Simulation summary

Q: What does r2SCAN+rVV10 give for neutral Se on the Te site (site 1 of 2) in Pb6SSe3Te2 (P4mm, #99) (24-atom supercell, referenced to the pure elements)?
A: The formation energy is -0.43 eV.

Q: What does r²SCAN give for a neutral vacant Pd site in Ga16Pd7Hf6 (Fm-3m, #225) (Wyckoff position 4a at (0, 0, 0), Pd-rich limit)?
A: The formation energy is 1.16 eV.